Calculated properties

TiVSi (titanium vanadium silicide) (space group Pnma, No. 62) by DFT-PBE → ρ_calc 4.85 g/cc, formation energy with respect to competing phases -3 meV/atom, cohesion energy 5.75 eV atom⁻¹, DOS at E_F 0.67 per eV per atom
PtSe (space group P4/mbm) by DFT-r2SCAN → ρ_calc 11.03 g/cc, formation energy with respect to competing phases 129 meV/atom, cohesion energy 4.37 eV atom⁻¹
barium ferroniobate (space group P4/mmm, No. 123) by DFT-r2SCAN → ρ_calc 6.43 g/cc, formation energy with respect to competing phases 9 meV/atom
MoBe2C2 (space group P-3m1) by DFT-PBE → ρ_calc 5.57 g/cc, formation energy with respect to competing phases 124 meV/atom, cohesion energy 5.97 eV atom⁻¹, DOS at E_F 0.19 per eV per atom
Sr2GaSbO6 (space group R-3, No. 148) by DFT-r2SCAN → ρ_calc 6.30 g/cc, formation energy with respect to competing phases -13 meV/atom, cohesion energy 5.07 eV atom⁻¹ [experiment: Sr2GaSbO6 (tetragonal, I4/m): density = 6.22 g/cm³]
Sr2InBSe5 (space group Pmc2_1, No. 26) by DFT-r2SCAN → ρ_calc 4.59 g/cc, formation energy with respect to competing phases 45 meV/atom, cohesion energy 4.03 eV atom⁻¹
KTi2F7 (space group C2) by r²SCAN+U → ρ_calc 2.74 g/cc, formation energy with respect to competing phases 38 meV/atom
TlAsS2 (space group R-3m) by DFT-PBE → ρ_calc 6.08 g/cc, formation energy with respect to competing phases 85 meV/atom, cohesion energy 2.96 eV atom⁻¹ [experiment: TlAsS2 (lorandite, P21/c): density = 5.53 g/cm³]
cubic cupric ferrite (space group Fd-3m, No. 227) by DFT-r2SCAN → ρ_calc 5.42 g/cc, formation energy with respect to competing phases 113 meV/atom, cohesion energy 4.82 eV atom⁻¹, DOS at E_F 0.33 per eV per atom [experiment: density = 5.42 g/cm³ (cubic spinel, 298 K, X-ray density)]
Li3Ga2H8(BH4) (space group P1, No. 1) by DFT-r2SCAN → ρ_calc 1.61 g/cc, formation energy with respect to competing phases 21 meV/atom, cohesion energy 2.69 eV atom⁻¹
Ru2CuAl3 intermetallic (space group P4/mmm, No. 123) by DFT (LDA) → ρ_calc 7.51 g/cc, DOS at E_F 0.32 per eV per atom
PaSn2O4Cl (space group P4/mmm, No. 123) by DFT-r2SCAN → ρ_calc 7.19 g/cc, formation energy with respect to competing phases -1 meV/atom, cohesion energy 5.62 eV atom⁻¹
LaCuSi (space group P-6m2) by DFT-PBEsol → ρ_calc 6.18 g/cc, DOS at E_F 0.59 per eV per atom
double perovskite barium indium niobate by DFT-r2SCAN → ρ_calc 6.70 g/cc, formation energy with respect to competing phases -61 meV/atom, cohesion energy 5.90 eV atom⁻¹
Pd2CdTe (space group I4/mmm) by DFT-r2SCAN → ρ_calc 10.17 g/cc, cohesion energy 3.12 eV atom⁻¹, DOS at E_F 0.22 per eV per atom
Ge2O3Cl2 (space group Ccc2, No. 37) by r²SCAN+D4 → ρ_calc 2.82 g/cc, formation energy with respect to competing phases 95 meV/atom
RbKSiF6 (space group P4/nmm, No. 129) by DFT-r2SCAN → ρ_calc 3.19 g/cc, formation energy with respect to competing phases 2 meV/atom, cohesion energy 4.70 eV atom⁻¹
HfTaNbN3 (hafnium tantalum niobium nitride) (space group I4mm, No. 107) by DFT-r2SCAN → ρ_calc 12.35 g/cc, average nearest-neighbor distance 2.173 angstrom, lattice parameter a 3.133 angstrom, c lattice constant 13.54 angstrom, mean bond length between the Ta site and its 6 nearest neighbours 2.254 angstrom
Zr5Tc intermetallic (space group C2/m, No. 12) by DFT-r2SCAN → ρ_calc 7.13 g/cc, formation energy with respect to competing phases 35 meV/atom, cohesion energy 5.92 eV atom⁻¹, DOS at E_F 1.12 per eV per atom
W3Cu (space group Pm-3m) by DFT-PBEsol → ρ_calc 17.47 g/cc, average nearest-neighbor distance 2.744 angstrom, lattice parameter a 3.881 angstrom, mean bond length between the Cu site and its 12 nearest neighbours 2.744 angstrom
LaMoN3 (space group P4mm) by r²SCAN+D4 → ρ_calc 6.83 g/cc, formation energy with respect to competing phases 21 meV/atom, DOS at E_F 0.10 per eV per atom
antimony(III) oxide fluoride (space group P2_1/m, No. 11) by r²SCAN+rVV10 → ρ_calc 5.00 g/cc, formation energy with respect to competing phases 38 meV/atom, cohesion energy 4.08 eV atom⁻¹
TaV2Si (tantalum vanadium silicide) (space group I-42m, No. 121) by DFT-r2SCAN → ρ_calc 8.93 g/cc, cohesion energy 5.88 eV atom⁻¹, DOS at E_F 0.55 per eV per atom
Cs4RbAu5 intermetallic (space group P4/m, No. 83) by DFT-PBE → ρ_calc 6.53 g/cc, formation energy with respect to competing phases 16 meV/atom, cohesion energy 2.20 eV atom⁻¹